DFT results

HSE06 + spin-orbit coupling run on CdTe0.125Se0.875/CdSe interface, coherently strained to (001)-oriented GaSb finished: electron barrier from the first layer into the second = -0.039 eV, hole barrier from the first layer into the second = 0.198 eV, calculated first layer's gap = 1.229 eV, calculated second layer's gap = 1.388 eV
r²SCAN run on LiNdGe2 (Pnma) finished: reflectance (450 nm) = 46 %, reflectance (550 nm) = 45 %, reflectance (633 nm) = 45 %, reflectance (650 nm) = 45 %
r²SCAN run on Sn3W(PO4)6 (R3), at 300 K finished: frequency below which heat is carried (50%) = 52 cm-1
r²SCAN run on Zr6AuSb2 (P-62m) finished: states at the Fermi level = 0.61 per eV per atom